DFT results

inyoite (CaB$_3$O$_3$(OH)$_5$·4H$_2$O); AM05 (remark: it relaxed far from the starting structure); theoretical smallest direct gap 5.54 eV
monoclinic CaNa$_2$O$_4$Pu in P2/m, monoclinic; r2SCAN+U; theoretical smallest direct gap 2.13 eV; theoretical band gap with SOC 1.85 eV